Calculations on ScKFr2I6 (space group Fm-3m, No. 225) (keeping the Fr2KYI6 lattice) with r2SCAN yield an avg. NN distance rNN of 3.280 Å and an average Sc-site bond length (6 nearest neighbors) of 2.909 Å.
Calculations on the point defect N_i in wurtsalt ZrZnN2 with r²SCAN with HSE06 band edges (remark: further charges may be stable) yield a zero-phonon line for electron capture in charge state +1 of 2.17 eV, a Franck-Condon shift dFC for capture of an electron by a center of charge +1 of 0.90 eV, a mean phonon energy Eph for capture of an electron by the +1 charge state of 102 meV, a classical NMP barrier (e⁻ capture, initial charge state +1) of 0.45 eV, a photoluminescence peak energy for radiative recombination of a conduction-band electron with the defect in charge state +1 of 1.27 eV and an emission FWHM at room temperature for electron capture in charge state +1 of 0.73 eV.
With r²SCAN+rVV10, we obtain for a t-ZrO2(100)/cubic Li2Te(110) stack a work of separation W_sep of 1.09 J/m^2, a shortest interfacial contact distance of 1.87 Å and an interface dipole of -1.41 eV.
With r²SCAN+U, we obtain for SnCrMgLaO6 (space group Pc, No. 7) a La-site Vzz of -14.9 ×10²¹ V/m², an EFG asymmetry parameter η at the La site of 0.26, a magnitude of e²qQ/h at the La site of 74.4 MHz, a frequency of the uppermost La NQR line of 15.8 MHz, a Mg-site Vzz of 0.86 ×10²¹ V/m² and an EFG asymmetry parameter η at the Mg site of 0.44.
With r2SCAN, we obtain for AgCd2GaO4 (space group Pmn21) a wavenumber of the lowest-lying optical phonon at the Brillouin zone centre (negative if imaginary) of 40.91 cm-1.
With HSE06, we obtain for Sn4NiLiNa3O12 (space group P2/m, No. 10) a calculated band gap Eg of 2.65 eV.
With r2SCAN, we obtain for GaPt4Si (space group P4/mmm, No. 123) a real relative permittivity (n² − k²) at 633 nm of -7.3 and an imaginary part of the dielectric function at 633 nm of 24.
With MACE-MPA-0 (machine-learned potential), we obtain for ordered ZnS0.25Se0.25Te0.5 (space group R3m, No. 160) (remark: without LO-TO splitting) a highest Γ-point phonon frequency of 280 cm-1.
With r2SCAN, we obtain for RuZr2 (space group I4/mmm, No. 139) an imaginary part of the dielectric constant due to interband transitions at 0.5 eV of 79, an imaginary part of the dielectric constant due to interband transitions at 0.75 eV of 46, an imaginary part of the dielectric constant due to interband transitions at 1 eV of 25, an imaginary part of the dielectric constant due to interband transitions at 1.25 eV of 20, an imaginary part of the dielectric constant due to interband transitions at 1.5 eV of 20 and an imaginary part of the dielectric constant due to interband transitions at 2 eV of 25.
With r2SCAN, we obtain for the (010) Ni2CoTe2 surface (space group Ibam, No. 72) (thickness t = 5.2 Å) a surface energy σ of 0.38 J/m^2.
Calculations on double perovskite MnCoLa2O6 (space group P2_1/c, No. 14) with r²SCAN+U yield an elastic stiffness constant C46 of -0.3 GPa.
Calculations on MoZrPdSe6 (space group P3m1, No. 156) with r²SCAN+rVV10 yield a formation energy per atom of -0.73 eV per atom.
Calculations on Pd2Cu3In3 (space group P-62m) with r2SCAN yield a V/N of 16.7 Å³/atom.
With r²SCAN+rVV10 with HSE06 band edges, we obtain for the point defect V_S in PtP2S6 (space group C2, No. 5) (4c site (0.24, 0.84, 0.24), most favorable growth conditions for this defect) (remark: further charges may be stable) a formation energy (EF = Eg/2) of 1.41 eV.
With PBEsol, we obtain for NiMg3O4 (space group Pm-3m, No. 221) (+3% strain applied along the [110] axis) a V/N of 9.3 Å³/atom.
Calculations on the ZrGe2/CdZnTe2(001) contact with r²SCAN with HSE06 band edges (remark: this method failed a lab check: a barrier's change between two contacts on one III–V crystal; this method failed a lab check: a barrier's change between two nitrides or other such compounds on Si or Ge) yield an n-type barrier height of 0.778 eV and a p-type barrier height of 0.699 eV.